DFT results

Zr5FeZn4 (P4/mmm) | DFT (r2SCAN) | volume of the unit cell: 180.2 Å³ | number of atoms in the cell: 10
AlGaCuO4 (Cm) | DFT-PBE | volume of the unit cell: 149.2 Å³ | number of formula units Z: 2
Hf1 In1 Ti1 Zn1 (P4mm, tetragonal) | hybrid DFT (HSE06) | volume of the conventional unit cell (4 atoms): 74.08 Å³
Ga1 H2 O4 Tl1 (Pmn2₁, orthorhombic) | HSE06+D3 | unit cell volume: 148.3 Å³ | number of formula units Z: 2
cubic lead titanium oxide | DFT-PBE | unit cell volume (5 atoms): 62.92 Å³
Al3 Ni2 Ru1 (P3̄m1, trigonal) | hybrid DFT (HSE06) | unit-cell volume: 73.53 Å³ | number of atoms in the cell: 6
Br2 Lu2 O5 Sr3 (I4/mmm, tetragonal) | DFT-PBE | cell volume (24 atoms): 473.8 Å³
Au1 S2 Sb1 (C2/m, monoclinic) | DFT-PBE | unit cell volume: 176.5 Å³ | number of formula units Z: 2
vanadium(II) selenide (VSe) (Cmcm, orthorhombic) | PET-OMat-S (machine-learned potential) (remark: doubtful: it relaxed to a cell whose proportions differ from the given one's by over 8%) | unit cell volume: 143.5 Å³ | number of atoms in the cell: 8
Hf3 S5 Te5 Zr2 (P3m1, trigonal) | r2SCAN+D3(BJ) | unit cell volume (15 atoms): 396.1 Å³
Ge1 Pd1 Zr1 (Cmc2₁, orthorhombic) | PET-OMAD-S (machine-learned potential) | volume of the conventional unit cell (Z = 4): 207.6 Å³
Se6 Sn1 Y3 (Cmc2₁, orthorhombic) | r2SCAN+rVV10 | cell volume (Z = 4): 1060 Å³